First-principles data

compound & space group & case & functional & remark & result \\
\hline
AlCl3 & C2/m & - & rev-vdW-DF2 & - & total magnetic moment per atom 0.00 μB/atom \\
Al$_{4}$NP$_{3}$ & R3m, #160 & - & GGA-PBEsol & - & Debye characteristic temperature from elastic data 535.9 K \\
AgCl & R-3m & O substituting for Cl, under +2.4% of biaxial strain in the (111) plane, 1 in 16 & GGA-PBE & doubtful: it includes the strain energy of another functional's geometry & energy of substitution 1.46 eV \\
maldonite (Au$_{2}$Bi) & - & - & GGA-PBEsol & - & compression modulus 123 GPa \\